Computed values

r2SCAN predicts that Sr3La2Sb4 (P63/mmc) has a net magnetic moment of 0.00 μB/formula unit.
HSE06 gives Ni3Cu (P4/mmm) (remark: other calculations of this phase find no net moment) a magnetic moment per formula unit of 2.05 μB.
HSE06 predicts that Fe3As (Pm-3m, #221) has a total spin moment per formula unit of 9.12 μB.
r²SCAN+U gives Cs2LiMnO4 (Cmc2_1, #36) a net magnetic moment of 0.00 μB per formula unit.
PBEsol predicts that rhombohedral EuOF (remark: other calculations of this phase find no net moment) has a magnetic moment per formula unit of 6.0 μB.
r²SCAN+D4 gives YBi2Se4 (R-3m) a total magnetic moment per formula unit of 0.00 μB.
r²SCAN+rVV10 predicts that Zr2S5 (Cmcm, #63) has a net moment per formula unit of 0.00 μB.
HSEsol gives MoBr3 (Pmmn, #59) (remark: in its own antiferromagnetic order) a total magnetic moment of 0.00 μB per formula unit.
LDA gives NaTiSe2 (R-3m) a net magnetic moment per formula unit of 0.00 μB.
r²SCAN+U gives Fe7(BP4O16)(PO4)4 (P1, #1) (remark: the magnetic order is undecided) a magnetic moment of 5.00 μB per formula unit.
PBE+U predicts that NaCrOF3 (P2_1, #4) (remark: another spin order may be lower) has a magnetic moment of 2.00 μB/formula unit.
r2SCAN predicts that BaCo2NbN3 (Pmc21) (remark: the magnetic order is undecided) has a net moment per formula unit of 3.00 μB.